crystal; symmetry; theory; remark; result; experiment
manganese chromate; No. 63; r2SCAN+U; -; calculated least direct gap 0.65 eV; -
K2Y2UTe6; No. 12; HSE; -; calculated least direct gap 1.77 eV; -
CdReO4Cl; C2/m; HSE; -; "calculated least direct gap 4.39 eV; calculated band gap with spin-orbit coupling 4.32 eV; calculated least direct gap with spin-orbit coupling 4.36 eV"; -
C6H5N5; No. 9; HSE; -; "calculated least direct gap 4.21 eV; calculated band gap with spin-orbit coupling 4.12 eV"; -
lanthanum cobaltite; No. 167; HSE; -; calculated least direct gap 2.74 eV; band gap 0.5 eV (perovskite, low-spin state, t2g to eg gap)
RbGdHgSe3; No. 63; HSE; -; "calculated least direct gap 2.24 eV; calculated band gap with spin-orbit coupling 2.14 eV"; -
CsNdMo2O8; No. 164; HSE; 4f levels left out; calculated least direct gap 5.60 eV; -
Cd2ZnSe2S; No. 36; HSE06+D3; -; "calculated least direct gap 2.09 eV; calculated band gap with spin-orbit coupling 2.00 eV; density 5.41 g/cm³; energy above competing phases 21 meV/atom"; -
KNaAmTaO5; No. 129; r²SCAN; -; "calculated least direct gap 1.06 eV; calculated band gap with spin-orbit coupling 0.72 eV"; -
LaAt3; No. 63; HSE; -; "calculated least direct gap 2.37 eV; calculated band gap with spin-orbit coupling 1.33 eV; calculated least direct gap with spin-orbit coupling 1.65 eV"; -
Mg2ZnS3; No. 36; HSE; -; "calculated least direct gap 4.16 eV; density 2.67 g/cm³; energy above competing phases 15 meV/atom"; -
Rb3CeF7; No. 8; HSE; -; "calculated least direct gap 5.18 eV; calculated band gap with spin-orbit coupling 5.06 eV; calculated least direct gap with spin-orbit coupling 5.06 eV"; -
ZnCoIrO6; P-31c; HSE; -; calculated least direct gap 0.45 eV; -
Co2OF3; No. 63; HSE; -; calculated least direct gap 2.49 eV; -
ordered SrAgSb0.5P0.5; No. 187; HSE; -; "calculated least direct gap 0.30 eV; calculated band gap with spin-orbit coupling 0.15 eV; calculated least direct gap with spin-orbit coupling 0.15 eV"; -
ordered NaBa0.5Ca0.5Br3; No. 146; HSE; -; "calculated least direct gap 5.73 eV; calculated band gap with spin-orbit coupling 5.58 eV; calculated least direct gap with spin-orbit coupling 5.58 eV"; -
K2NdHoTe4; No. 10; HSE; 4f levels left out; "calculated least direct gap 1.86 eV; calculated band gap with spin-orbit coupling 1.56 eV; calculated least direct gap with spin-orbit coupling 1.56 eV"; -
KPdU2S4; No. 63; HSE; -; calculated least direct gap 0.56 eV; -
ordered Ge0.3125Si0.6875; No. 1; HSE; -; calculated least direct gap 1.41 eV; -
RbK2Cu3P2; R-3m; HSE; -; "calculated least direct gap 2.08 eV; calculated band gap with spin-orbit coupling 2.07 eV"; -
C5H6O3; No. 19; HSE; -; "calculated least direct gap 6.33 eV; calculated band gap with spin-orbit coupling 6.26 eV"; -
YMnInO5; No. 14; r2SCAN+U; -; calculated least direct gap 1.64 eV; -
yttrium tungstate; No. 15; HSE; -; "calculated least direct gap 5.33 eV; calculated band gap with spin-orbit coupling 5.23 eV"; -
RbTlOsCl6; No. 5; HSE; -; calculated least direct gap 1.56 eV; -